{"compound": "K₂HgO₂", "space_group": "I4/mmm", "method": "BLYP", "unit cell volume (Z = 2) [Å³]": 227.0}